SeTe in P4/mmm
functional: DFT (r2SCAN)
unit-cell volume (Z = 1): 54.84 Å³